DFT results

crystal	space group	case	method	W_ad on MgO(001) (DFT-PBEsol) [J/m^2]	PBEsol-calculated adhesion-to-cohesion ratio for contact with MgO(001)
Ti3Ge2	P4/mbm, #127	partner: MgO(001), face: (0 0 1)	DFT-PBEsol	1.72	0.35